Simulation summary

CuW₇ (C2/m, #12) / SevenNet-0 (machine-learned potential) / formation energy: 0.13 eV per atom
Cr₂NiScO₆ (R3, #146) / r2SCAN (remark: not the ground state) / formation energy: -2.41 eV per atom
IrLaCa₂ (Pnma, #62) / HSE06 (remark: doubtful: it includes the strain energy of another functional's geometry) / formation energy: -0.39 eV per atom
RbRh2BiSb (I4mm) / r2SCAN+rVV10 / formation energy: -0.41 eV per atom
RhRa₄Cl₄ (C2/m, #12) / r2SCAN+rVV10 / formation energy: -1.95 eV per atom
tin dioxide (Pnma, #62) / r2SCAN+D3(BJ)-ATM / formation energy: -1.75 eV per atom [experiment: SnO2 (tetragonal, P42/mnm): formation enthalpy = -580.7 kJ/mol (298 K)]
ZnHg₂Cd₃Te₆ (P3m1, #156) / MACE-MPA-0 (machine-learned potential) / formation energy: -0.38 eV per atom
Zn₃W₂Sc₄C₃ (C2/c, #15) / r2SCAN / formation energy: -0.45 eV per atom
ordered Mg₀.₂₅Cd₀.₂₅Hg₀.₅Se₀.₂₅Te₀.₇₅ (Cm, #8) / MACE-MPA-0+D3(BJ) (machine-learned potential) / formation energy: -0.36 eV per atom
Pd₁₄CrGe (P4/mmm, #123) / r2SCAN / formation energy: -0.13 eV per atom
MnSrCs₂I₅Br (I4mm, #107) / r2SCAN+rVV10 / formation energy: -1.84 eV per atom
YSc6Zr2 (P-6m2) / r2SCAN / formation energy: 0.06 eV per atom
TiMn3RuP4 (P-1) / r2SCAN+rVV10 / formation energy: -0.71 eV per atom
Rh₃LaB₂ (P6/mmm, #191) / PBEsol / formation energy: -0.70 eV per atom
Zr₂B₂Bi (R3̄m, #166) / rev-vdW-DF2 / formation energy: -0.64 eV per atom
ReB4 (P63/mmc) / r2SCAN / formation energy: -0.20 eV per atom
Zn16PbGe7Si8As32 (P-4), no spin / r2SCANh / formation energy: -0.26 eV per atom
MgCdHgMnO4 (Cm) / HSE06 (remark: not the ground state; doubtful: it includes the strain energy of another functional's geometry) / formation energy: -1.40 eV per atom
W₄Ti₃ (Fmm2, #42) / AM05 (remark: doubtful: it includes the strain energy of another functional's geometry) / formation energy: 0.00 eV per atom
Rb4CdV5O15Cl (P4) / r2SCAN / formation energy: -2.45 eV per atom
Na₂SiS₃ (Cmc2₁, #36) / PBEsol / formation energy: -1.01 eV per atom
SnNiHo (P6̄2m, #189) / r2SCAN / formation energy: -0.70 eV per atom
SnIn₄Ag (Fddd, #70) / r2SCAN / formation energy: 0.06 eV per atom
Ru₃NbHf₂ (P4/mmm, #123) / r2SCAN / formation energy: -0.65 eV per atom